formula, space group, system, functional, remark, result, expt.
intermetallic Y2Fe2In, Cmmm, -, DFT-r2SCAN, -, hull distance 150 meV atom⁻¹; crystal binding energy relative to isolated atoms 4.15 eV atom⁻¹; density of states at the Fermi level 0.65 per eV per atom; bare Sommerfeld coefficient 7.65 mJ/(mol K²); theoretical density 6.21 g/cm3, -
La4SnAsTe2, P2/m, -, r2SCAN+rVV10, -, hull distance 12 meV atom⁻¹; crystal binding energy relative to isolated atoms 5.22 eV atom⁻¹; density of states at the Fermi level 0.31 per eV per atom; bare Sommerfeld coefficient 5.84 mJ/(mol K²); theoretical density 6.27 g/cm3; ΔE_f with SOC -1.661 eV atom⁻¹, -
scandium iridium silicide (Sc3Ir7Si4), C2/m, -, DFT-r2SCAN, -, hull distance 0.0 meV atom⁻¹; crystal binding energy relative to isolated atoms 6.80 eV atom⁻¹; density of states at the Fermi level 0.31 per eV per atom; bare Sommerfeld coefficient 10.2 mJ/(mol K²); theoretical density 12.41 g/cm3; ΔE_f with SOC -1.030 eV atom⁻¹, -
thallium erbium telluride (TlErTe2), R-3m, -, r2SCAN+rVV10, -, constant-volume heat capacity at 50 K 63.6 J/(mol K); constant-volume heat capacity at 100 K 87.6 J/(mol K); constant-volume heat capacity at 200 K 96.4 J/(mol K); constant-volume heat capacity at 298 K 98.4 J/(mol K); constant-volume heat capacity at 600 K 99.2 J/(mol K); constant-volume heat capacity at 1000 K 99.6 J/(mol K), -
huntite-type YGa3B4O12, -, -, DFT-r2SCAN, -, constant-volume heat capacity at 50 K 32 J/(mol K); constant-volume heat capacity at 100 K 108 J/(mol K); constant-volume heat capacity at 200 K 234 J/(mol K); constant-volume heat capacity at 298 K 310 J/(mol K); constant-volume heat capacity at 600 K 420 J/(mol K); constant-volume heat capacity at 1000 K 466 J/(mol K), -
Sr8InBi5, I-4, -, r2SCAN+rVV10, -, hull distance 70 meV atom⁻¹; crystal binding energy relative to isolated atoms 3.20 eV atom⁻¹; density of states at the Fermi level 0.32 per eV per atom; bare Sommerfeld coefficient 10.6 mJ/(mol K²); theoretical density 5.93 g/cm3; ΔE_f with SOC -0.987 eV atom⁻¹, -
HfNb2AlC2, P63/mmc, -, PBEsol+DMFT, -, electronic specific heat coefficient 4.134 mJ/(mol K²), -
"amorphous Hf-Al-O-N (cation ratio Hf:Al = 85:15, N/(N+O) = 0.13)", -, -, r2SCAN+rVV10, a learned potential made the glass, vibrational contribution to the entropy at room temperature 2.37 k_B per atom; zero-point energy 70.6 meV atom⁻¹, -
zirconium cobalt silicide (Zr3CoSi3), C2/m, -, DFT-r2SCAN, -, hull distance 0.0 meV atom⁻¹; crystal binding energy relative to isolated atoms 6.04 eV atom⁻¹; density of states at the Fermi level 0.37 per eV per atom; bare Sommerfeld coefficient 6.02 mJ/(mol K²); theoretical density 6.00 g/cm3, -
hafnium zirconium nitride (Hf2ZrN), Pnna, -, DFT-r2SCAN, -, hull distance 9 meV atom⁻¹; crystal binding energy relative to isolated atoms 6.84 eV atom⁻¹; density of states at the Fermi level 0.40 per eV per atom; bare Sommerfeld coefficient 3.80 mJ/(mol K²); theoretical density 10.83 g/cm3; ΔE_f with SOC -1.041 eV atom⁻¹, -
bismuth manganese rhodium oxide (Bi2MnRhO8), Cmmm, -, DFT-r2SCAN, -, hull distance 169 meV atom⁻¹; crystal binding energy relative to isolated atoms 4.15 eV atom⁻¹; density of states at the Fermi level 0.21 per eV per atom; bare Sommerfeld coefficient 6.1 mJ/(mol K²); theoretical density 8.04 g/cm3; ΔE_f with SOC -1.072 eV atom⁻¹, -
intermetallic Ca3Rh2Zn3, Pnma, -, DFT-r2SCAN, -, hull distance 4 meV atom⁻¹; crystal binding energy relative to isolated atoms 3.15 eV atom⁻¹; density of states at the Fermi level 0.47 per eV per atom; bare Sommerfeld coefficient 8.88 mJ/(mol K²); theoretical density 5.11 g/cm3, -
bismuth indium telluride (BiIn3Te4), Immm, -, r2SCAN+rVV10, -, hull distance 66 meV atom⁻¹; crystal binding energy relative to isolated atoms 2.88 eV atom⁻¹; density of states at the Fermi level 0.59 per eV per atom; bare Sommerfeld coefficient 11.12 mJ/(mol K²); theoretical density 7.13 g/cm3; ΔE_f with SOC -0.321 eV atom⁻¹, -
LaYMg6, P-6m2, -, DFT-r2SCAN, -, hull distance 40 meV atom⁻¹; crystal binding energy relative to isolated atoms 2.37 eV atom⁻¹; density of states at the Fermi level 0.85 per eV per atom; bare Sommerfeld coefficient 16.00 mJ/(mol K²); theoretical density 2.96 g/cm3, -
zirconium nickel palladium arsenide (Zr3Ni3PdAs4), Pm, -, DFT-r2SCAN, -, hull distance 40 meV atom⁻¹; crystal binding energy relative to isolated atoms 5.11 eV atom⁻¹; density of states at the Fermi level 0.17 per eV per atom; bare Sommerfeld coefficient 4.4 mJ/(mol K²); theoretical density 7.79 g/cm3, -
intermetallic ScNiGa2, Cmcm, -, DFT-r2SCAN, -, specific heat capacity at room temperature 0.396 J g⁻¹ K⁻¹; electronic heat capacity 1.2 J/(mol K), -
intermetallic Ta5Fe, P4/mmm, -, PBEsol+DMFT, -, electronic specific heat coefficient 15.258 mJ/(mol K²), -
copper selenide (CuSe), I4/m, at the lattice parameters of AuSe, PBEsol+DMFT, -, electronic specific heat coefficient 1.574 mJ/(mol K²), -
intermetallic Sc3Co2ZnIn3, P-6, -, DFT-r2SCAN, -, hull distance 37 meV atom⁻¹; crystal binding energy relative to isolated atoms 3.73 eV atom⁻¹; density of states at the Fermi level 0.72 per eV per atom; bare Sommerfeld coefficient 15.30 mJ/(mol K²); theoretical density 6.70 g/cm3, -
V3TeSe, Cmcm, -, PBEsol+DMFT, -, electronic specific heat coefficient 16.835 mJ/(mol K²), -
intermetallic NbIr4Zn3, P4/mmm, -, DFT-r2SCAN, -, hull distance 50 meV atom⁻¹; crystal binding energy relative to isolated atoms 5.35 eV atom⁻¹; density of states at the Fermi level 0.21 per eV per atom; bare Sommerfeld coefficient 3.84 mJ/(mol K²); theoretical density 15.5 g/cm3; ΔE_f with SOC -0.411 eV atom⁻¹, -
sodium manganese chromium selenide (Na2MnCrSe4), P2/m, -, DFT-r2SCAN, -, hull distance 3 meV atom⁻¹; crystal binding energy relative to isolated atoms 3.43 eV atom⁻¹; density of states at the Fermi level 0.24 per eV per atom; bare Sommerfeld coefficient 4.48 mJ/(mol K²); theoretical density 4.62 g/cm3, -
intermetallic Au2TaAl, P4mm, -, DFT-r2SCAN, -, hull distance 35 meV atom⁻¹; crystal binding energy relative to isolated atoms 4.86 eV atom⁻¹; density of states at the Fermi level 0.25 per eV per atom; bare Sommerfeld coefficient 2.36 mJ/(mol K²); theoretical density 14.94 g/cm3; ΔE_f with SOC -0.274 eV atom⁻¹, -
PtNbS2Se2, R3m, at 3 GPa, PBEsol+DMFT, -, electronic specific heat coefficient 6.396 mJ/(mol K²), -
SnAg2Se2S, Cmc21, -, r2SCAN+rVV10, -, constant-volume heat capacity at 50 K 68.4 J/(mol K); constant-volume heat capacity at 100 K 108.0 J/(mol K); constant-volume heat capacity at 200 K 135.6 J/(mol K); constant-volume heat capacity at 298 K 142.8 J/(mol K); constant-volume heat capacity at 600 K 147.6 J/(mol K); constant-volume heat capacity at 1000 K 148.8 J/(mol K), -
rutile HfO2, P42/mnm, -, first-order quasi-harmonic phonons in HSE06 (with r2SCAN's k-mesh correction), -, average linear thermal expansion coefficient at room temperature (HSE06) 2.9 10⁻⁶/K; mean linear thermal expansion coefficient from 300 to 1000 K calculated with HSE06 3.9 10⁻⁶/K; HSE06 Grüneisen parameter γ at room temperature 0.75; thermal pressure coefficient γ_V at room temperature calculated with HSE06 1.89 MPa/K; HSE06-calculated bulk modulus in the Reuss approximation at room temperature 217.7 GPa; specific heat at constant pressure at room temperature calculated with HSE06 57.9 J/(mol K), "HfO2 (PbCl2 type, Pnma): bulk modulus = 340 GPa; HfO2 (phase not stated): linear thermal expansion coefficient = 5.85 10⁻⁶/K, heat capacity = 60.3 J/(mol K) (298 K)"
AgAl3As2Te2, P-4m2, -, "r2SCAN, harmonic", -, band-edge frequency ratio f_upper/f_lower of the first phononic bandgap calculated with r2SCAN (1 if no gap exists) 1.45; zero-point energy (ZPE) calculated with r2SCAN 35.0 meV atom⁻¹; vibrational entropy S_vib at 298 K (r2SCAN) 274.4 J/(mol K), -
tungsten silicide (WSi), P213, -, DFT-r2SCAN, -, isotropically averaged linear thermal expansion coefficient (TEC) at room temperature 6.532 10⁻⁶/K; Grüneisen constant γ at room temperature 1.881; heat capacity at room temperature under constant pressure 45.44 J/(mol K); third-law entropy at 298.15 K 56.16 J/(mol K), -
WVAsP (010), Pmn21, thickness t = 11.4 Å, PBEsol+DMFT, -, electronic specific heat coefficient 5.944 mJ/(mol K²), -
calcium magnesium palladium silicide (CaMgPd2Si2), P-3m1, -, PBEsol+DMFT, -, electronic specific heat coefficient 5.838 mJ/(mol K²), -
MgNiB4, Pbam, -, DFT-r2SCAN, -, hull distance 61 meV atom⁻¹; crystal binding energy relative to isolated atoms 5.37 eV atom⁻¹; density of states at the Fermi level 0.30 per eV per atom; bare Sommerfeld coefficient 4.32 mJ/(mol K²); theoretical density 4.06 g/cm3, -
Cu6ZnGa3, P21/m, -, DFT-r2SCAN, -, hull distance 30 meV atom⁻¹; crystal binding energy relative to isolated atoms 3.43 eV atom⁻¹; density of states at the Fermi level 0.25 per eV per atom; bare Sommerfeld coefficient 6.0 mJ/(mol K²); theoretical density 8.63 g/cm3, -